Simulation summary

PET-OMat-S (machine-learned potential) gives MgCd2Te3 [Cc, no. 9] a unit cell volume (Z = 4) of 856.9 Å³.
DFT (PBEsol) predicts that MnP-type NiGe has a unit cell volume (8 atoms) of 105.0 Å³.